DFT results

BaMo<sub>2</sub>O<sub>12</sub>P<sub>2</sub> [P2<sub>1</sub>/c, No. 14] by r2SCAN meta-GGA -> constant-volume heat capacity at 50 K 53 J/(mol K), constant-volume heat capacity at 100 K 126 J/(mol K), constant-volume heat capacity at 200 K 224 J/(mol K), constant-volume heat capacity at 298 K 286 J/(mol K), constant-volume heat capacity at 600 K 371 J/(mol K), constant-volume heat capacity at 1000 K 403 J/(mol K)